Calculated properties

Ag2Al2TeS3 [C2, No. 5] / r²SCAN / volume of the conventional unit cell 373.3 Å³ / number of atoms in the cell 16
Mg4SSe2Te [P3m1, No. 156] / PBE / cell volume V 220.8 Å³ / number of atoms in the cell 8 / volume per atom 27.59 Å³
Mn13Fe3O32 [C2/m, No. 12] / r2SCAN+U / volume of the unit cell (96 atoms) 1044 Å³
ReAlSn [P4/nmm, No. 129] / r2SCAN-L / unit cell volume 100.9 Å³ / number of atoms in the cell 6
WMoGeSi3 [Amm2, No. 38] / PBE / volume of the conventional unit cell 168.7 Å³ / number of formula units Z 2
TaGeSi [I4mm, No. 107] / PBE / unit cell volume 93.62 Å³ / number of atoms in the cell 6 / volume per atom 15.60 Å³
MgAg2Cu [I4/mmm, No. 139] / EAM (force field) / unit cell volume (Z = 2) 136.2 Å³
CsCl-type ruthenium monosilicide / r²SCAN / unit cell volume (2 atoms) 24.77 Å³
HgGaSbTe [R3m, No. 160] / r2SCAN+D3(BJ) / unit cell volume (hexagonal axes, 12 atoms) 376.3 Å³ / volume per atom 31.36 Å³
Fe [I4/mmm] / PBE / unit cell volume 21.52 Å³ / number of atoms in the cell 2 / volume per atom 10.76 Å³
HfNbO4 [I41md, No. 109] / r²SCAN / cell volume V 295.4 Å³ / number of atoms in the cell 24 / volume per atom 12.31 Å³
Ga5N2Sb3 [Imm2] / PET-OMAD-S (machine-learned potential) / unit-cell volume 372.0 Å³ / number of atoms in the cell 20 / volume per atom 18.60 Å³
zinc telluride (ZnTe) / r²SCAN / conventional cell volume (8 atoms) 226.4 Å³
magnesium tungstate (MgWO4) [C2/m, No. 12] / r2SCAN+U / cell volume (Z = 8) 606.7 Å³
rocksalt magnesium sulfide [Fm-3m, No. 225] / r²SCAN / volume of the unit cell (Z = 4) 140.9 Å³
tin antimonide (SnSb) [P6/mmm, No. 191] / vdW-DF-cx / unit cell volume 55.49 Å³ / number of atoms in the cell 2 / volume per atom 27.75 Å³
ZrTe2 [Fd-3m] / r²SCAN / unit-cell volume 1558 Å³ / number of formula units Z 16
NiGaSe2 [Fdd2, No. 43] / r²SCAN / unit cell volume 668.2 Å³ / number of formula units Z 8
CaPd2Zn2 [I4/mmm, No. 139] / PBEsol / unit cell volume (10 atoms) 182.8 Å³
Ru3Al2Co7 [P3m1] / PBEsol / unit-cell volume (Z = 1) 139.7 Å³
ZrMo5 [Cmmm, No. 65] / r2SCAN+rVV10 / unit-cell volume (12 atoms) 195.9 Å³ / volume per atom 16.32 Å³
Ni2MnIn [Fm-3m] / PBEsol / unit-cell volume 211.6 Å³ / number of formula units Z 4 / volume per atom 13.23 Å³
1T-niobium ditelluride / r2SCAN+rVV10 / unit cell volume 81.39 Å³ / number of formula units Z 1
barium nitride hydride (Ba2NH) [P-3m1, No. 164] / r²SCAN / conventional cell volume (Z = 1) 91.93 Å³ / volume per atom 22.98 Å³